Computed values

BiRu3O9 (R-3) | r2SCAN+rVV10 | sliding energy barrier 2.20 meV/Å^2
AsHf₂Te₂ (#166) | r2SCAN+D4 | sliding energy barrier 1.76 meV/Å^2 | sliding barrier ΔE_slide (larger value if there are two inequivalent gaps) 1.76 meV/Å^2